Computed values

- C$_{11}$H$_{11}$F$_{3}$N$_{2}$O$_{4}$S (P$\bar{1}$, no. 2): r²SCAN+rVV10 shifted to the HSE06 gap long-wavelength refractive index 1.69, ε$_{∞}$ 2.87, real refractive index (589 nm) 1.75, Δn(λ → ∞) 0.418, birefringence Δn at 589 nm 0.509, constringence 16